| Compound | Space group | Theory | Result |
|---|---|---|---|
| InAlN2 | Pna21 | r2SCAN+rVV10 | conventional cell volume 202.4 Å³; number of formula units Z 4 |
| MnP4O12 | P21 | r2SCAN+U | conventional cell volume 472.3 Å³; number of formula units Z 2 |
| BiMnS2Cl | Pnma | DFT (r2SCAN) | conventional cell volume (20 atoms) 452.6 Å³; volume per atom 22.63 Å³ |
| ZrNbCSi | R3m | PET-OMat-S (machine-learned potential) | conventional cell volume (hexagonal axes, Z = 3) 183.5 Å³; volume per atom 15.29 Å³ |